Nb₂VSe₈S (No. 11) by r2SCAN+D4 => unit cell volume 510.5 Å³, number of formula units Z 2, volume per atom 21.27 Å³
Fe₂WO₆ (No. 136) by DFT-r2SCAN => cell volume V 191.0 Å³, number of atoms in the cell 18
PtAu₃Cu₂Al₁₀ (No. 38) by PET-MAD-S 1.6 (machine-learned potential) => unit cell volume (Z = 2) 493.1 Å³
Ni2FeF6 (P21/c) by r2SCAN+U => cell volume 206.6 Å³, number of formula units Z 2
Y2Rh3Ga9 (Cmcm) by DFT-r2SCAN => unit cell volume (Z = 4) 921.8 Å³
CrZrCN (No. 160) by DFT-PBEsol (remark: not the ground state) => unit cell volume (hexagonal axes, 12 atoms) 124.6 Å³, volume per atom 10.39 Å³
Sc₂GaS (No. 12) by OFR2 => unit cell volume (8 atoms) 150.4 Å³, volume per atom 18.80 Å³
B19 VPt by r2SCAN+D3(BJ) => unit cell volume 55.20 Å³, number of formula units Z 2
InBrCl2 (C2/c) by r2SCAN+rVV10 => unit-cell volume 898.9 Å³, number of formula units Z 8
cubic perovskite BaIrO₃ by BEEF-vdW => unit cell volume 67.95 Å³, number of formula units Z 1
TaNiSi₂ (No. 25) by DFT-PBEsol => cell volume (Z = 4) 218.3 Å³
MgO (Fm-3m) by DFT-r2SCAN => unit cell volume (Z = 4) 73.84 Å³